Compound  Symmetry  Case  Method  Result
trigonal CrSrTeO$_6$  P$\bar{3}$1c  -  r2SCAN  constant-volume heat capacity at 50 K 27.9 J/(mol K); constant-volume heat capacity at 100 K 66.6 J/(mol K); constant-volume heat capacity at 200 K 127.8 J/(mol K); constant-volume heat capacity at 298 K 164.7 J/(mol K); constant-volume heat capacity at 600 K 205.2 J/(mol K); constant-volume heat capacity at 1000 K 216.9 J/(mol K)
tetragonal AuCoBa$_2$N  P4/mmm  (001)-plane biaxial strain: +1%, cell clamped out of plane  PBEsol+DMFT  coefficient of the T-linear term in the electronic heat capacity 38.555 mJ/(mol K²)
TiCuSi  Pnma  -  PBEsol+DMFT at 600 K with a fixed double counting  magnetic-ion PDOS normalized to the total DOS at the poorer DMFT gap edge (0 when the gap is absent or determined by a wide band) 0.00 %; electronic heat capacity coefficient by DMFT 5.13 mJ/(mol K²)
tetragonal In$_2$AuCa$_3$  P4/mmm  -  r2SCAN  ΔE$_{hull}$ 27 meV/atom; energy of cohesion 3.06 eV/atom; DOS at E$_F$ 0.55 per eV per atom; bare Sommerfeld coefficient 7.80 mJ/(mol K²); mass per unit volume 5.69 g/cm3; ΔE$_f$ with SOC -0.653 eV/atom
orthorhombic Al$_2$Sr$_3$Si$_3$  Cmcm  -  r2SCAN  ΔE$_{hull}$ 102 meV/atom; energy of cohesion 3.71 eV/atom; DOS at E$_F$ 0.42 per eV per atom; bare Sommerfeld coefficient 7.92 mJ/(mol K²); mass per unit volume 3.23 g/cm3
cubic MoW$_7$  Im$\bar{3}$m  -  r2SCAN  volume V at T = 300 K 15.96 Å^3/atom; ρ(300 K) 17.98 g/cm3; bulk modulus without zero-point or thermal effects 314 GPa; B(0 K) 312 GPa; B(300 K) 309 GPa; Cp at 300 K 192.8 J/(mol K)
Ca2MoN3  P-1  -  r2SCAN  constant-volume heat capacity at 50 K 18.6 J/(mol K); constant-volume heat capacity at 100 K 54.6 J/(mol K); constant-volume heat capacity at 200 K 97.8 J/(mol K); constant-volume heat capacity at 298 K 117.6 J/(mol K); constant-volume heat capacity at 600 K 139.2 J/(mol K); constant-volume heat capacity at 1000 K 145.8 J/(mol K)
tetragonal Zn$_3$Co  I4/mmm  -  r2SCAN  ΔE$_{hull}$ 34 meV/atom; energy of cohesion 2.32 eV/atom; DOS at E$_F$ 0.13 per eV per atom; bare Sommerfeld coefficient 1.24 mJ/(mol K²); mass per unit volume 8.33 g/cm3